First-principles data

## CaCu₂SnGeTe₄ (P1, No. 1), element: Sn
r²SCAN+rVV10 results
span of ¹¹⁹Sn chemical isomer shifts among the tin sites: 0.01 mm/s
peak separation of the ¹¹⁹Sn quadrupole doublet: 0.17 mm/s